Q: What does DFT-r2SCAN give for ScRhPtGa [I-4m2]?
A: The E_form is -1.05 eV atom⁻¹.

Q: What does PET-OMat-S (machine-learned potential) give for SnPb3SSe3 [Pmm2]?
A: The E_form is -0.53 eV atom⁻¹.

Q: What does r2SCAN+rVV10 give for C14H12Cl2F3NO5 [P1]?
A: The E_form is -0.52 eV atom⁻¹.

Q: What does DFT (LDA) give for C10H6As4S4 [Fmmm] (remark: doubtful: it includes the strain energy of another functional's geometry)?
A: The E_form is 0.26 eV atom⁻¹.

Task: estimate the MS1 result for CoMgSb [F-43m].
Answer: E_form -0.16 eV atom⁻¹

Task: estimate the DFT-r2SCAN result for KCdP [P63/mmc].
Answer: E_form -0.48 eV atom⁻¹

Task: estimate the r2SCAN+rVV10 result for C18H9BBrF2N3 [P-1].
Answer: E_form -0.21 eV atom⁻¹

Q: What does MACE-MPA-0 (machine-learned potential) give for Fe2PtNi5 [Pbam]?
A: The E_form is -0.12 eV atom⁻¹.

Task: estimate the DFT-r2SCAN result for CsCu3MnSe4 [P21/m].
Answer: E_form -0.61 eV atom⁻¹

Q: What does r2SCAN+rVV10 give for SrMgCl4 [I41/a]?
A: The E_form is -2.55 eV atom⁻¹.

Task: estimate the TM result for Ti3Co [P63/mmc] (remark: doubtful: it includes the strain energy of another functional's geometry).
Answer: E_form 0.01 eV atom⁻¹

Task: estimate the DFT-r2SCAN result for NiAuAl4 [P4/mmm].
Answer: E_form -0.48 eV atom⁻¹

Task: estimate the DFT-r2SCAN result for PrRh3C [Pm-3m].
Answer: E_form -0.40 eV atom⁻¹

Task: estimate the r2SCAN+U result for Na6Ni3MnSb2O12 [P2].
Answer: E_form -1.78 eV atom⁻¹

Q: What does PET-MAD-S 1.6 (machine-learned potential) give for SrCuZn2Ga [Imm2]?
A: The E_form is -0.29 eV atom⁻¹.

Task: estimate the DFT-HSE06 result for Sn2PbSi [P3m1].
Answer: E_form 0.22 eV atom⁻¹